Calculated properties

a CuInS₂ (101) [I4̄2d]/PrCuS₂ (001) [P2₁/c] junction was studied in r2SCAN+rVV10, where its work of separation equals 0.89 J/m², its shortest distance across equals 2.32 Å and its interface dipole equals 0.01 eV.
Li2NdReN4 (space group Pmn21) was studied in HSE06 (remark: 4f levels left out), where its computed least direct gap equals 3.23 eV, its computed band gap with spin-orbit coupling equals 3.21 eV and its computed least direct gap with spin-orbit coupling equals 3.21 eV.